DFT results

CaV3O7 (Pnma) by r2SCAN+U -> cell volume 573.3 Å³, number of formula units Z 4, volume per atom 13.03 Å³
β-beryllium iodide by vdW-DF2 -> cell volume (Z = 32) 3469 Å³
monoclinic MnFe3O2(PO4)2 (#14) by r2SCAN+U -> cell volume 361.3 Å³, number of formula units Z 2
trigonal In6SbAs2P3 (#157) by DFT-PBE -> cell volume 348.3 Å³, number of atoms in the cell 12